First-principles data

Nb2Se4V (space group C2/m, monoclinic), (010) surface plane, film 5.2 angstroms in thickness / PBEsol+DMFT (remark: not the ground state) / max. long-lived d moment (PM state) 2.796 Bohr magnetons / max. instantaneous d moment 2.988 Bohr magnetons
P2PdRhZr4 (space group Pm, monoclinic) / PBEsol+DMFT / max. long-lived d moment (PM state) 0.029 Bohr magnetons / max. instantaneous d moment 1.232 Bohr magnetons / quasiparticle mass renormalisation 1.009
Sc5Se4S (space group Immm), (010) surface, 10.7 Å film / HSE06 (remark: doubtful: it includes the strain energy of another functional's geometry) / E_surf 0.38 J/m^2
CoCuHf4P2 (space group Pm, monoclinic) / r²SCAN / plasma frequency 2.02 eV / Fermi velocity v_F (rms) 2.29 ×10⁵ m/s / ρ_0λ product 29.6 ×10⁻¹⁶ Ω m² / smallest principal plasma frequency 1.30 eV / maximum Drude plasma frequency 2.52 eV / product of resistivity and electron mean free path along the most favourable axis 20.2 ×10⁻¹⁶ Ω m²